{"compound": "Ca2BrClF2", "space_group": "P4mm, tetragonal", "method": "r²SCAN+rVV10", "vibrational entropy at 50 K [J/(mol K)]": 13.2, "vibrational entropy at 100 K [J/(mol K)]": 51.0, "vibrational entropy at 200 K [J/(mol K)]": 122.4, "vibrational entropy at 298 K [J/(mol K)]": 174.6, "vibrational entropy at 600 K [J/(mol K)]": 273.6, "vibrational entropy at 1000 K [J/(mol K)]": 349.2}